Computed values

Na5SrNbP4 (space group Cmc21)
functional: DFT-HSE06
ΔE_f: -0.7 eV per atom

Rb3Tl3As2 (space group Cmcm)
functional: r²SCAN+rVV10
ΔE_f: -0.4 eV per atom

In2Al3PAs4 (space group Imm2)
functional: DFT-r2SCAN
ΔE_f: -0.5 eV per atom

Mg4Zr3 (space group I4/mmm)
functional: DFT-r2SCAN
ΔE_f: 0.0 eV per atom

AgSnGaF6 (space group P3)
functional: DFT (LDA)
ΔE_f: -2.4 eV per atom

Sc5Bi4Se (space group I4/mmm)
functional: DFT-PBEsol
ΔE_f: -0.9 eV per atom

Sn3SSeTe (space group Cm)
functional: DFT (LDA)
remark: doubtful: it includes the strain energy of another functional's geometry
ΔE_f: -0.4 eV per atom

HgS (space group P3m1)
functional: DFT-r2SCAN
ΔE_f: -0.2 eV per atom
lab value: HgS (α (cinnabar), P3121): formation enthalpy -58.2 kJ/mol (298 K)

LiSrN (space group P42/mmc)
functional: DFT-r2SCAN
ΔE_f: -0.6 eV per atom

InSiPS (space group Pmn21)
functional: r²SCAN+rVV10
ΔE_f: -0.3 eV per atom

BaSO4 (space group Pnma)
functional: DFT-PBE
ΔE_f: -2.2 eV per atom
lab value: formation enthalpy -1465 kJ/mol (298.15 K)

IrRh2Al3 (space group P4/mmm)
functional: TPSS
ΔE_f: -1.0 eV per atom

MoSbO5 (space group P21/c)
functional: r²SCAN+U
ΔE_f: -1.7 eV per atom

Mg5HgSSe5 (space group R3)
functional: AM05
remark: doubtful: it includes the strain energy of another functional's geometry
ΔE_f: -1.0 eV per atom

4H-SiC
functional: DFT-r2SCAN
ΔE_f: -0.3 eV per atom
lab value: formation enthalpy -66.6 kJ/mol (4H)

chalcopyrite CuAlTe2
functional: DFT-HSE06
ΔE_f: -0.5 eV per atom

SrB2C2 (space group I4/mcm)
functional: DFT-r2SCAN
ΔE_f: -0.4 eV per atom

CuCd2ScTe4 (space group Aem2)
functional: DFT-r2SCAN
ΔE_f: -0.7 eV per atom

SbBSe (space group R-3m)
functional: DFT-r2SCAN
remark: doubtful: it includes the strain energy of another functional's geometry
ΔE_f: 0.5 eV per atom

Sc2Sb2Se3Te3 (space group Cm)
functional: r²SCAN+D3(BJ)
ΔE_f: -0.9 eV per atom

cubic perovskite SrSiO3
functional: DFT-r2SCAN
ΔE_f: -3.0 eV per atom
lab value: SrSiO3 (C2/c): formation enthalpy -1633.9 kJ/mol (298 K)

ZrPtO4 (space group I41md)
functional: SevenNet-l3i5+D3(BJ) (machine-learned potential)
ΔE_f: -1.8 eV per atom

Li2HfCl6 (space group P-31c)
functional: r²SCAN+rVV10
ΔE_f: -2.2 eV per atom

Au8Al2Bi (space group C2/m)
functional: DFT-r2SCAN
ΔE_f: -0.1 eV per atom

MnPt5Sb (space group P4/mmm)
functional: DFT-r2SCAN
ΔE_f: -0.5 eV per atom

Li2CdGeBr6 (space group R3)
functional: r²SCAN+rVV10
ΔE_f: -1.1 eV per atom

TaWS4 (space group P-6m2)
functional: r²SCAN+rVV10
remark: doubtful: it includes the strain energy of another functional's geometry
ΔE_f: -1.1 eV per atom

NaAg2TaS4 (space group I-42m)
functional: r²SCAN+rVV10
ΔE_f: -0.8 eV per atom

Ba3Au8Bi3 (space group C2/m)
functional: r²SCAN+rVV10
ΔE_f: -0.5 eV per atom

D8m W5Si3
functional: DFT-r2SCAN
ΔE_f: 0.0 eV per atom
lab value: formation enthalpy -170 kJ/mol, or -0.22 eV/atom

AgIn (space group Pm-3m)
functional: r²SCAN+rVV10
ΔE_f: 0.0 eV per atom

Ba2CaIn2O6 (space group I4/mmm)
functional: DFT-HSE06
ΔE_f: -2.2 eV per atom